Computed values

r2SCAN+rVV10 predicts that triclinic C14H10N6 [P-1, triclinic] has an elastic constant C11 of 27.3 GPa, an elastic constant C12 of 11.9 GPa, an elastic constant C13 of 8.7 GPa, an elastic constant C22 of 22.2 GPa, an elastic constant C23 of 10.6 GPa and an elastic constant C33 of 20.6 GPa. r²SCAN predicts that orthorhombic Ca-Pd-Sn compound Ca3Pd3Sn [Cmcm, orthorhombic] (remark: metallic, and in good metals electrons carry most of the heat) has a K/μ of 3.14, a vl of 3.89 km s⁻¹, a vt of 1.84 km s⁻¹, a Debye velocity of 2.07 km s⁻¹, a Debye temperature θD of 216 K and a κ_min of 0.52 W m-1 K-1. MS-PBEl gives a tetragonal Ga2BAs3(100) slab [I-4m2, tetragonal] (5.6 Å thick) (remark: doubtful) a vacuum work function of 4.88 eV. r²SCAN gives orthorhombic strontium lutetium copper sulfide SrLuCuS3 [Cmcm, orthorhombic] a density of states effective mass for electrons of 0.64 m0, a CB effective density of states at room temperature of 1.3e+19 cm^-3, a CB1–CB2 separation of 0.50 eV, a hole eff. mass of 0.99 m0, a density-of-states mass md* for holes of 1.2 m0 and a valence-band effective DOS at room temperature of 3.1e+19 cm^-3.